Calculated properties

Calculations on CeSi₅ [Immm] with r2SCAN yield a μ_Ce of 0.25 μ_B.

Calculations on Tl₂HgSiS₄ [I4̄2m] with r2SCAN+rVV10 yield an energy above the convex hull of 23 meV/atom, an atomization energy per atom of 3.38 eV/atom, a calculated density of 6.56 g/cc and a ΔHf (incl. SOC) of -0.519 eV/atom.

Calculations on V₆Mo₃Mn [P2₁/m] with r2SCAN yield a mean atomic volume of 13.8 Å³/atom.

With r2SCAN+rVV10, we obtain for P42/mnm TaO2(100) on P-6m2 LiPd(0001) a work of separation (WoS) of 1.75 J m-2 and a shortest film–substrate distance of 1.84 Å.

With PBEsol, we obtain for a neutral Ce-on-Co antisite (10-fold site) in Ce2Fe12Co5 [R-3m] (38-atom cell) (remark: doubtful) a density of states within about 0.4 eV of the Fermi energy of 1.363 states/eV per atom, a spin polarization around the Fermi energy of -28.09 %, a net magnetic moment of the simulation cell (spin only) of 56.52 μ_B and a maximum atom-resolved spin moment of 2.177 μ_B.

Calculations on Ba₂CaAg [P4mm] with r2SCAN yield a mean net atomic charge of Ba from Bader analysis of 0.49 e, a mean net atomic charge of Ca from Bader analysis of 0.73 e and a mean net atomic charge of Ag from Bader analysis of -1.70 e.

With r2SCAN, we obtain for BaSrPdPt [Amm2] a magnitude of the Sr quadrupole coupling constant of 29.1 MHz and a highest zero-field quadrupole resonance frequency of the Sr nuclei of 4.82 MHz.

Calculations on NaZn₄AsP₂ [R3̄m] with r2SCAN yield an energy above the convex hull of 0.0 meV/atom, an atomization energy per atom of 2.46 eV/atom and a calculated density of 4.58 g/cc.